Computed values

LAK predicts that NbS in P4/nmm, #129 (remark: doubtful: it relaxed to a cell whose proportions differ from the given one's by over 8%) has a volume of the unit cell of 71.60 Å³ and a number of formula units Z of 2. r2SCAN meta-GGA gives PaNiAg₄ in P4/nmm, #129 a volume of the unit cell of 422.4 Å³ and a number of atoms in the cell of 24. HSE06 hybrid DFT predicts that Cd₃Zn₂S₃Te₂ in Cm, #8 has a cell volume V (20 atoms) of 532.5 Å³ and a volume per atom of 26.63 Å³. PET-MAD-S 1.6 (machine-learned potential) gives In₂GaAs₃ in I4̄m2, #119 a unit cell volume (Z = 2) of 318.0 Å³. DFT (PBEsol) gives Ti₂TaNbC₃ in R3m, #160 a unit cell volume (hexagonal axes, Z = 3) of 245.3 Å³. r2SCAN meta-GGA gives SrPd₂Pb₂ in C2/m, #12 a unit cell volume (10 atoms) of 256.5 Å³ and a volume per atom of 25.65 Å³. r2SCAN+rVV10 predicts that In₃AlBi₄ in I4̄2m, #121 has a cell volume V of 579.5 Å³ and a number of formula units Z of 2. HSE12 gives ZnTe in P63/mmc a volume of the unit cell of 95.04 Å³ and a number of atoms in the cell of 4. DFT (PBEsol) gives Ga2YInAl2N6 in Cm a volume of the conventional unit cell (Z = 2) of 249.9 Å³. optB88-vdW gives Cd₃Hg₃SSe₅ in P3m1, #156 a unit cell volume of 359.4 Å³ and a number of formula units Z of 1. AM05 gives Ti₂In₂N in R3̄m, #166 a volume of the conventional unit cell (hexagonal axes, 15 atoms) of 241.9 Å³. PET-OMAD-S (machine-learned potential) predicts that Ga₄NP₂As in Pm, #6 has a conventional cell volume (8 atoms) of 145.2 Å³ and a volume per atom of 18.15 Å³. optB88-vdW predicts that TaAl₄ in R3̄m, #166 has a unit cell volume (hexagonal axes, 15 atoms) of 255.9 Å³. DFT (PBEsol) gives K4AuCl3 in Pm-3m a unit cell volume (Z = 1) of 256.0 Å³. r2SCAN meta-GGA gives Ca₂Cu₃AlPb₄ in P4̄m2, #115 a conventional cell volume of 233.6 Å³ and a number of atoms in the cell of 10. r2SCAN+SOC predicts that PdSnIn₂ in Cmmm, #65 has a conventional cell volume (Z = 2) of 201.3 Å³. MACE-MPA-0 (machine-learned potential) predicts that chalcopyrite ZnGeAs2 in I-42d has a volume of the conventional unit cell of 375.3 Å³ and a number of atoms in the cell of 16. DFT (PBEsol) predicts that ScYAlN3 in P3m1 has a unit cell volume of 67.48 Å³, a number of atoms in the cell of 6 and a volume per atom of 11.25 Å³. DFT (PBEsol) gives Y₃In₂N₅ in Immm, #71 a conventional cell volume of 273.8 Å³ and a number of formula units Z of 2. PET-OMat-S (machine-learned potential) predicts that RhPdAs in F4̄3m, #216 has a cell volume V of 197.3 Å³ and a number of atoms in the cell of 12. HISS gives TaMoCoPt in P1̄, #2 a unit cell volume (4 atoms) of 57.08 Å³. PET-MAD-S 1.6 (machine-learned potential) predicts that hcp In in P6₃/mmc, #194 has a volume of the unit cell of 52.26 Å³, a number of atoms in the cell of 2 and a volume per atom of 26.13 Å³. MACE-MPA-0 (machine-learned potential) predicts that CoAg₂Cu₂ in I4/mmm, #139 has a conventional cell volume of 142.5 Å³ and a number of atoms in the cell of 10. r2SCAN meta-GGA predicts that Ti₂NbAlB₈ in P6/mmm, #191 has a unit cell volume of 104.4 Å³, a number of formula units Z of 1 and a volume per atom of 8.700 Å³.